Computed values

compound; symmetry; system; theory; remark; ω_max(Γ) [1/cm]
PaPb2K3S6; #12; -; r²SCAN+rVV10; without LO-TO splitting; 319
TiCo2Al5; I4/mmm; -; HSE06; without LO-TO splitting; 397
Ba2AgAuO4; C2/m; -; HSE06; without LO-TO splitting; 608
RuZnMg2O6; #146; -; r2SCAN; without LO-TO splitting; 707
Cu2SrO2; #141; -1% [001] uniaxial strain; PBEsol; without LO-TO splitting; 618
Tb3NS3; Pnma; -; r2SCAN; without LO-TO splitting; 615
AuPS2; #6; biaxially strained by +2% in the (100) plane, cell otherwise fixed; PET-MAD-S 1.6+D3(BJ) (machine-learned potential); without LO-TO splitting; 552
Al2Te2Se; #44; -; r²SCAN+rVV10; without LO-TO splitting; 399